First-principles data

trigonal TlMn2ScSe4 (space group P-3m1) / DFT (r2SCAN) / stabilisation energy of the lowest-energy order found (collinear or non-collinear) with respect to the candidate's own magnetic order: 12.5 meV per magnetic atom / energy gain of noncollinear order at fixed geometry: 11.1 meV per magnetic atom / spin-spin angle θij of the nearest noncollinear pair: 120 degrees / noncollinear stabilization energy relative to the most stable collinear configuration: 10.4 meV per magnetic atom / noncoplanar stabilization energy relative to the most stable coplanar or collinear spin configuration: 0.0 meV per magnetic atom / energy of the FM state above the lowest magnetic order (collinear or noncollinear): 110 meV per magnetic atom